Simulation summary

Compound, Space group, Method, Result
In4AlAs5, R3m, GGA-PBEsol, "volume of the conventional unit cell (hexagonal axes, 30 atoms) 812.1 Å³; volume per atom 27.07 Å³"
UNi₂Si₃, I4/mmm, r²SCAN, volume of the conventional unit cell 361.9 Å³; number of formula units Z 4; volume per atom 15.08 Å³
Sn₃RuS₄, P6₃mc, r²SCAN, volume of the conventional unit cell 407.4 Å³; number of atoms in the cell 16
orthorhombic CdP₂, -, r²SCAN+rVV10, volume of the conventional unit cell 277.1 Å³; number of formula units Z 4; volume per atom 23.09 Å³
Nb₅W₃, P4/mmm, r²SCAN, volume of the conventional unit cell (8 atoms) 136.8 Å³
Mg₅SeS₄, I4/mmm, HSE, volume of the conventional unit cell 362.6 Å³; number of formula units Z 2
IrSi, P213, r²SCAN, volume of the conventional unit cell 106.0 Å³; number of atoms in the cell 8
Sc₂Ga₂As₃N, I4/mmm, MACE-MPA-0 (machine-learned potential), volume of the conventional unit cell 289.9 Å³; number of atoms in the cell 16
BiYO₂Te, I4mm, PBE+D3(BJ), volume of the conventional unit cell 193.6 Å³; number of formula units Z 2
ScNb₂Mo, Immm, GGA-PBEsol, volume of the conventional unit cell 142.5 Å³; number of atoms in the cell 8
Pb₂InBr₅, I4/mcm, HSE06+D3, volume of the conventional unit cell 979.8 Å³; number of formula units Z 4
LaGdCuO₄, Cmcm, MACE-MPA-0 (machine-learned potential), volume of the conventional unit cell 387.1 Å³; number of formula units Z 4
Ca₂RuInN, P4/mmm, r²SCAN, volume of the conventional unit cell 97.70 Å³; number of formula units Z 1; volume per atom 19.54 Å³
AlN, P6₃/mmc, PET-MAD-S 1.6 (machine-learned potential), volume of the conventional unit cell 33.51 Å³; number of atoms in the cell 4
B2 ScCu, Pm3̄m, GGA-PBE, volume of the conventional unit cell 34.44 Å³; number of atoms in the cell 2
Al2GeTe, P3m1, r²SCAN, volume of the conventional unit cell 224.5 Å³; number of atoms in the cell 8; volume per atom 28.06 Å³